Simulation summary

- Li₆AtBr₅ (No. 12): r²SCAN nearest-neighbour Li–Br distance 2.64 Å, nearest-neighbour Li–At distance 2.97 Å